Task: estimate the GGA-PBEsol result for rock-salt potassium fluoride.
Answer: conventional cell volume (8 atoms) 148.9 Å³

Task: estimate the r2SCAN meta-GGA result for Ni$_{2}$BeSi (space group P2$_{1}$).
Answer: conventional cell volume 80.00 Å³ and number of atoms in the cell 8